DFT results

YScPdAu (F4̄3m, cubic) by r²SCAN → ε_1 at 633 nm -5.5, ε″(633 nm) 8.0
Hf3SnO8 (P2), electrons by HSE06 + spin-orbit coupling → max. power factor/τ (T = 300 K) 4.5 ×10¹⁰ W/(m K² s), max. power factor/τ (T = 600 K) 14 ×10¹⁰ W/(m K² s), max. power factor/τ (T = 900 K) 25 ×10¹⁰ W/(m K² s)
Ti₃InN (Pmmm, orthorhombic) by PET-OMAD-S (machine-learned potential) → atomic volume 14.7 Å3/atom
Ga₈As₇P (F4̄3m, cubic), Si on the Ga site, crystallographic site 16e, x/a = 0.13, y/b = 0.13, z/c = 0.13 by HSE → (0/+) donor level above the valence band 1.49 eV, (0/+) donor level below the conduction band 0.00 eV
KLiAgBr₃ (P2₁/m, monoclinic) by r2SCAN+rVV10 → calculated band gap 3.08 eV
SnSb₂S₂Te₂ (R3m, rhombohedral), uniaxial [11̄00] strain of +2.4% by r2SCAN+rVV10 (remark: without LO-TO splitting) → highest-frequency Γ mode without LO–TO splitting 236 cm^-1
CaMgPd2 (P4/mmm) by r²SCAN → hyperbolic spectral bandwidth Δ(ħω) 0.11 eV, average interband ε₂ between 800 and 2500 nm 41
CrB-type MoB(010) by r2SCAN+rVV10 → surface formation energy 3.16 J m⁻²
Sb(SeO₃)₂ (R3, rhombohedral) by r2SCAN+rVV10 → shortest Se–O distance 1.71 angstrom, shortest Sb–O distance 2.12 angstrom
LaY₂In₃Te₆ (C2/m, monoclinic) by r2SCAN+rVV10 → electron mass parallel to the a-axis 0.38 m₀, electron effective mass along b 0.55 m₀, m_e* (⊥ ab) 2.5 m₀
Re₂SbO₆ (C2/c, monoclinic) by r²SCAN → ρ 9.01 g/cm³, energy above the lowest-energy combination of other phases -14 meV/atom, atomisation energy per atom 5.47 eV/atom, total DOS at the Fermi energy 0.24 per eV per atom
C₁₄H₁₄CdCl₂N₂O (P1̄, triclinic) by r2SCAN+rVV10 → E_hull 198 meV/atom, atomisation energy per atom 4.81 eV/atom, ρ 1.85 g/cm³